DFT results

r²SCAN+rVV10 run on Ce6 S17 Si4 (P1̄) finished: crystal cohesive energy = 5.34 eV atom⁻¹
r²SCAN+rVV10 run on CdO (Fm-3m) finished: crystal cohesive energy = 3.40 eV atom⁻¹ [measured: cohesive energy 3.2 eV per atom (rocksalt)]